Compound & Space group & System & Functional & Remark & Result \\
\hline
Sc7Zr2 & P-31m & - & r²SCAN & - & heat of formation 0.07 eV/atom \\
a-SiO2/(Gd,Nb)O_x/a-HfO2 (Gd:Nb = 50:50 in the interlayer) & - & - & r²SCAN & a learned potential made the glass & ΔV_T -0.213 V; extra thickness 3.03 Å; E_form per cation w.r.t. crystalline oxide -0.176 eV \\
C12H10CdN2O8 & P2/c & S-for-O substitution, 4g position (0.25, 0.05, 0.2), host decomposition products as atomic reservoirs & r2SCAN+rVV10 with HSE06 band edges & - & formation energy ΔE_f with the Fermi level at the center of the bandgap 0.10 eV \\
La2CoNi3As4 & P-4m2 & - & r²SCAN & - & local magnetic moment on La -0.04 Bohr magnetons; local magnetic moment on Co 1.51 Bohr magnetons \\
FrBaVSe4 & P21/m & - & r2SCAN+rVV10 & - & Ba 5p orbital occupancy per atom 6.0; barium 5p band centre (filled states only, valence band top at zero) -12.57 eV; V 3d orbital occupancy per atom 3.8; vanadium 3d band centre (filled states only, valence band top at zero) -2.27 eV; Se 4p orbital occupancy per atom 4.8; selenium 4p band centre (filled states only, valence band top at zero) -1.90 eV \\
C16H16BeN2O3 & P-1 & - & r2SCAN+rVV10 shifted to the HSE06 gap & - & direct-transition absorption onset at α = 1 × 10⁴ cm⁻¹ 3.26 eV; calculated offset of the absorption onset above the band gap 0.06 eV; direct-transition absorption onset at α = 10 × 10⁴ cm⁻¹ 3.49 eV; absorption coefficient at 589 nm from direct transitions 0.00 per μm; ideal PCE at 0.5 μm absorber thickness (direct transitions only) 2.5 % \\
C22H24Cl2N2O4 & P-1 & - & r2SCAN+rVV10 & - & modulus of the chlorine nuclear quadrupole coupling e²Qq/h 67.9 MHz; frequency of the uppermost Cl NQR line 34.1 MHz \\
HfTiO4 & I41/a & antisite Ti on the Hf sublattice & r2SCAN with HSE06 band edges & - & free-to-bound emission linewidth at 300 K (hole capture in charge state -1) 0.55 eV \\